## Ba3V0.5P1.5O8 (R-3m), random alloy
HSE06 results
computed bandgap: 5.41 eV

## ScRuC2 (P4/nmm)
HISS results
computed bandgap: 0.00 eV

## AuBi2CuO2S2 (P-4m2, No. 115)
GW (G0W0 from r2SCAN) results
computed bandgap: 0.79 eV

## Sr2NiCmO6 (Fm-3m, No. 225)
HSE06 results
computed bandgap: 0.00 eV

## Mg2SiGeN4 (Pc)
r²SCAN results
computed bandgap: 4.06 eV

## B3NdO6 (C2/c, No. 15)
r²SCAN results
remark: 4f levels left out
computed bandgap: 6.23 eV

## B6Ba3Ge2O16 (P-1, No. 2)
HSE06 results
computed bandgap: 6.30 eV

## CaHf4Pd5 (P4/mmm, No. 123)
r²SCAN results
computed bandgap: 0.00 eV

## AgTi (Pmma, No. 51), (010) biaxial strain, ε = +1.2%
LDA results
computed bandgap: 0.00 eV

## BPSi2 (I-42d, No. 122), under an applied pressure of 12 GPa
HSE06 results
computed bandgap: 0.86 eV

## CaPbTe2 (P4/mmm, No. 123)
HSE06 results
computed bandgap: 1.39 eV

## Ca3Ga2Hf2O12Si (I4_1/acd, No. 142)
HSE06 results
computed bandgap: 5.75 eV

## Ag2FeSe8Sn3 (R-3m, No. 166)
HSE06 results
computed bandgap: 0.21 eV

## GeSiTa (Fdd2, No. 43), in the unit cell of MoGeSi
HSE06 results
computed bandgap: 0.00 eV
measured: unstrained GeSiTa (phase not stated): band gap 0 eV (metallic, no gap)

## BeCdTe2 (Pna2_1, No. 33)
G0W0 with spin-orbit coupling results
computed bandgap: 2.83 eV

## O6Pd2Sb (P4_2/mnm, No. 136)
HSE06 results
computed bandgap: 0.00 eV

## CaLi2Se4Si (I-42m, No. 121)
HSE06 results
computed bandgap: 2.74 eV

## NaRhS2 (R-3m)
HLE17 results
computed bandgap: 1.34 eV

## Tl3MoBr2Cl6 (P-1)
HSE06 results
computed bandgap: 1.36 eV

## NiRu2Sn3 (Cmmm, No. 65), in the unit cell of Fe2NiSn3
HSE06 results
computed bandgap: 0.00 eV

## K7Ti7SbTe13 (R3)
r²SCAN results
computed bandgap: 0.00 eV

## Pt2Sb (C2/m)
r²SCAN results
computed bandgap: 0.00 eV

## F6FeTl2Zn (Immm, No. 71)
HSE06 results
computed bandgap: 3.20 eV

## Na2FeIO6 (P21/c)
HSE06 results
computed bandgap: 2.99 eV